First-principles data

At the r²SCAN+rVV10 level, Cs3Sm2AcSe6 [C2/m, monoclinic] shows a cell volume V of 836.6 Å³ and a number of formula units Z of 2.